At the GGA-PBEsol level, Ag1 Nd1 Se1 Te1 [#166] shows a volume of the unit cell (hexagonal axes) of 648.2 Å³ and a number of formula units Z of 6.
At the GGA-PBE level, cubic K2SeBr6 [Fm-3m] shows a cell volume V (36 atoms) of 1225 Å³.
At the r²SCAN level, Zr3NbN4 [Pm-3m] shows a volume of the conventional unit cell of 93.81 Å³ and a number of formula units Z of 1.
According to r²SCAN+rVV10, Hf2TiN4 [Cmc21] has a unit-cell volume (28 atoms) of 308.8 Å³.
At the r²SCAN+rVV10 level, C4H5N3S [#2] shows a cell volume V (Z = 2) of 268.8 Å³ and a volume per atom of 10.34 Å³.
At the r²SCAN+rVV10 level, Cd1 Cl9 Cs3 Cu2 [#164] shows a unit cell volume (Z = 1) of 376.1 Å³ and a volume per atom of 25.07 Å³.
According to r²SCAN, Cu2 Si2 Y1 [#139] has a unit-cell volume of 155.8 Å³, a number of atoms in the cell of 10 and a volume per atom of 15.58 Å³.
At the r²SCAN level, As4 Hf3 Si4 Ta1 [#99] shows a unit cell volume (Z = 1) of 206.6 Å³ and a volume per atom of 17.22 Å³.
At the GGA-PBEsol level, Au2 Cs1 O4 Rb1 [#38] shows a unit-cell volume of 368.2 Å³ and a number of formula units Z of 2.
According to r²SCAN, Al1 Pm3 [#194] has a volume of the unit cell of 230.3 Å³ and a number of formula units Z of 2.
According to HSE06+D3, In12 Se36 Si11 Sn1 [#156] has a unit cell volume of 1430 Å³ and a number of atoms in the cell of 60.
According to GGA-PBEsol, In4 N12 Sc1 Y7 [#139] has a volume of the unit cell of 651.0 Å³ and a number of atoms in the cell of 48.
According to HSE, Au2 Ba1 Ge2 [#139] has a volume of the unit cell of 227.9 Å³ and a number of formula units Z of 2.
At the r²SCAN level, As1 S1 Sc1 [#62] shows a conventional cell volume (12 atoms) of 237.0 Å³.
At the LDA level, ZrTiS4 [I-4m2] shows a unit cell volume (12 atoms) of 244.4 Å³.
According to GGA-PBEsol, F6 Fe1 Zr1 [#225] has a unit cell volume of 529.8 Å³ and a number of formula units Z of 4.
At the GGA-PBEsol level, Ag1 Hg1 Li1 Si1 Te4 [#7] shows a unit cell volume of 482.3 Å³ and a number of formula units Z of 2.
At the PBE+U level, Ge1 O6 Pb1 Ti2 [#107] shows a unit-cell volume of 280.0 Å³, a number of atoms in the cell of 20 and a volume per atom of 14.00 Å³.
At the HSE level, lithium tetrafluoroaluminate [#15] shows a conventional cell volume of 287.3 Å³, a number of atoms in the cell of 24 and a volume per atom of 11.97 Å³.
According to rVV10, As1 P1 [#156] has a volume of the conventional unit cell of 47.11 Å³ and a number of atoms in the cell of 2.
At the GGA-PBEsol level, Co1 Li4 [#87] shows a conventional cell volume of 148.7 Å³ and a number of formula units Z of 2.
According to r²SCAN, La1 Mg1 Os1 Y1 [#216] has a volume of the unit cell of 381.1 Å³ and a number of formula units Z of 4.
According to r²SCAN+rVV10, Br4 I2 U1 [#2] has a cell volume of 259.8 Å³ and a number of atoms in the cell of 7.
According to r²SCAN+rVV10, Al2 B6 Ga1 [#166] has a unit-cell volume (hexagonal axes, 27 atoms) of 236.3 Å³.